Simulation summary

r2SCAN+rVV10 predicts that CsKPtSe2 (space group Imm2, orthorhombic) has a mean Bader charge on cesium atoms of 0.74 e, a mean Bader charge on potassium atoms of 0.81 e, a mean Bader charge on platinum atoms of -0.16 e and a mean Bader charge on selenium atoms of -0.70 e.
r²SCAN predicts that Sr2ZnO2BrCl (space group I4mm, tetragonal) has a mean Bader charge on strontium atoms of 1.59 e, a mean Bader charge on zinc atoms of 1.24 e, a mean Bader charge on oxygen atoms of -1.41 e, a mean Bader charge on bromine atoms of -0.79 e and a mean Bader charge on chlorine atoms of -0.81 e.
r2SCAN+rVV10 predicts that MgUI6 (space group C2/c, monoclinic) has a mean Bader charge on magnesium atoms of 1.68 e, a mean Bader charge on uranium atoms of 1.99 e and a mean Bader charge on iodine atoms of -0.61 e.
r2SCAN+rVV10 gives RbCuCl4 (space group P2_1/c, monoclinic) a mean Bader charge on rubidium atoms of 0.87 e, a mean Bader charge on copper atoms of 1.01 e and a mean Bader charge on chlorine atoms of -0.47 e.
r²SCAN predicts that Y2RhIrSi2 (space group Pmc2_1, orthorhombic) has a mean Bader charge on yttrium atoms of 1.69 e, a mean Bader charge on rhodium atoms of -1.26 e, a mean Bader charge on iridium atoms of -1.82 e and a mean Bader charge on silicon atoms of -0.15 e.
r²SCAN gives BaIr2GaGe (space group P4/nmm, tetragonal) a mean Bader charge on barium atoms of 1.25 e, a mean Bader charge on iridium atoms of -1.02 e, a mean Bader charge on gallium atoms of 0.53 e and a mean Bader charge on germanium atoms of 0.25 e.
r2SCAN+rVV10 predicts that BaP (space group Pbca, orthorhombic) has a mean Bader charge on barium atoms of 1.29 e and a mean Bader charge on phosphorus atoms of -1.29 e.
r²SCAN gives SrLaAl (space group Cmcm) a mean Bader charge on strontium atoms of 0.54 e, a mean Bader charge on lanthanum atoms of 0.79 e and a mean Bader charge on aluminum atoms of -1.33 e.
r²SCAN predicts that SrCoNb2N4 (space group Cmcm) has a mean Bader charge on strontium atoms of 1.46 e, a mean Bader charge on cobalt atoms of 0.75 e, a mean Bader charge on niobium atoms of 2.15 e and a mean Bader charge on nitrogen atoms of -1.63 e.
r2SCAN+U predicts that Ba2CdPuO6 (space group P2_1/c, monoclinic) has a mean Bader charge on barium atoms of 1.60 e, a mean Bader charge on cadmium atoms of 1.34 e, a mean Bader charge on plutonium atoms of 2.61 e and a mean Bader charge on oxygen atoms of -1.19 e.
r²SCAN gives ordered Y3In0.5Al0.5 (space group P4/mmm, tetragonal) a mean Bader charge on yttrium atoms of 0.76 e, a mean Bader charge on indium atoms of -2.29 e and a mean Bader charge on aluminum atoms of -2.28 e.
r2SCAN+rVV10 gives C10H15NO (space group P2_1, monoclinic) a mean Bader charge on hydrogen atoms of 0.07 e, a mean Bader charge on oxygen atoms of -1.21 e and a mean Bader charge on nitrogen atoms of -1.06 e.
r²SCAN gives Sc3C2F (space group Immm, orthorhombic) a mean Bader charge on scandium atoms of 1.76 e, a mean Bader charge on carbon atoms of -2.19 e and a mean Bader charge on fluorine atoms of -0.90 e.
r2SCAN+rVV10 predicts that C16H11AgF2N3O2P (space group P-1, triclinic) has a mean Bader charge on silver atoms of 0.65 e, a mean Bader charge on carbon atoms of 0.18 e, a mean Bader charge on phosphorus atoms of 3.86 e, a mean Bader charge on oxygen atoms of -1.53 e, a mean Bader charge on nitrogen atoms of -1.31 e and a mean Bader charge on hydrogen atoms of 0.11 e.
r²SCAN predicts that ZrCoAl5 (space group P4/mmm) has a mean Bader charge on zirconium atoms of 0.95 e, a mean Bader charge on cobalt atoms of -4.11 e and a mean Bader charge on aluminum atoms of 0.63 e.
r²SCAN gives VFeNiRu (space group Pmmm) a mean Bader charge on vanadium atoms of 1.08 e, a mean Bader charge on iron atoms of 0.18 e, a mean Bader charge on nickel atoms of -0.48 e and a mean Bader charge on ruthenium atoms of -0.78 e.
r²SCAN predicts that Pb2VO2(SeO3)2Cl (space group P2_1, monoclinic) has a mean Bader charge on lead atoms of 1.49 e, a mean Bader charge on vanadium atoms of 2.33 e, a mean Bader charge on selenium atoms of 2.05 e, a mean Bader charge on chlorine atoms of -0.70 e and a mean Bader charge on oxygen atoms of -1.09 e.
r2SCAN+rVV10 predicts that C9H14F5PSe (space group P-1) has a mean Bader charge on carbon atoms of 0.16 e, a mean Bader charge on hydrogen atoms of 0.03 e, a mean Bader charge on phosphorus atoms of 1.89 e, a mean Bader charge on selenium atoms of -0.48 e and a mean Bader charge on fluorine atoms of -0.66 e.
r2SCAN+rVV10 gives Rb2ZrBi2 (space group Ibam, orthorhombic) a mean Bader charge on rubidium atoms of 0.75 e, a mean Bader charge on zirconium atoms of 1.43 e and a mean Bader charge on bismuth atoms of -1.47 e.
r2SCAN+rVV10 gives AuBi2Se (space group R-3m, rhombohedral) a mean Bader charge on gold atoms of -0.77 e, a mean Bader charge on bismuth atoms of 0.73 e and a mean Bader charge on selenium atoms of -0.70 e.
r2SCAN+U predicts that RbNiScF6 (space group Imma, orthorhombic) has a mean Bader charge on rubidium atoms of 0.94 e, a mean Bader charge on nickel atoms of 1.51 e, a mean Bader charge on scandium atoms of 2.25 e and a mean Bader charge on fluorine atoms of -0.78 e.
r²SCAN gives YAgO (space group P4/nmm, tetragonal) a mean Bader charge on silver atoms of -0.63 e, a mean Bader charge on yttrium atoms of 2.07 e and a mean Bader charge on oxygen atoms of -1.44 e.
r²SCAN predicts that LaYS2 (space group R-3m, rhombohedral) has a mean Bader charge on lanthanum atoms of 1.47 e, a mean Bader charge on yttrium atoms of 1.81 e and a mean Bader charge on sulfur atoms of -1.64 e.
r2SCAN+U gives Ba2FeWO6 (space group Immm, orthorhombic) a mean Bader charge on barium atoms of 1.60 e, a mean Bader charge on iron atoms of 1.52 e, a mean Bader charge on tungsten atoms of 3.14 e and a mean Bader charge on oxygen atoms of -1.31 e.